When Sr2IrIn2 (space group No. 12) is calculated with r2SCAN, the unscreened plasma energy of free electrons is 3.08 eV, the least unscreened plasma energy over polarisations is 1.92 eV, the lowest plasmon is 11.03 eV, the plasmonic quality −ε1/ε2 at 633 nm is 0.04, the sunlight absorbed by an opaque piece is 44 % and the daylight through a 10 nm film is 32 %. When ScHf2Zn3 (space group No. 123) is calculated with r2SCAN, the unscreened plasma energy of free electrons is 3.22 eV, the least unscreened plasma energy over polarisations is 2.72 eV, the lowest plasmon is 14.69 eV, the sunlight absorbed by an opaque piece is 46 %, the daylight through a 10 nm film is 20 % and the width of hyperbolic range is 0.00 eV. When Ca2C2H (space group C2/c) is calculated with r2SCAN, the unscreened plasma energy of free electrons is 1.72 eV, the least unscreened plasma energy over polarisations is 1.56 eV, the lowest plasmon is 1.74 eV, the width of clear window above plasmon is 0.00 eV, the sunlight absorbed by an opaque piece is 73 % and the daylight through a 10 nm film is 77 %. We ran r2SCAN on Nb5Pd4Au (space group P4/mmm) and found that its unscreened plasma energy of free electrons is 5.89 eV, its least unscreened plasma energy over polarisations is 5.12 eV, its lowest plasmon is 12.14 eV, its plasmonic quality −ε1/ε2 at 633 nm is 0.72, its sunlight absorbed by an opaque piece is 32 % and its daylight through a 10 nm film is 25 %.